Simulation summary

At the r2SCAN level, NaB15 (I2_12_12_1) shows an a-axis hole effective mass of 0.55 m₀, a hole effective mass along c of 0.88 m₀ and a hole effective mass along [010] of 1.3 m₀.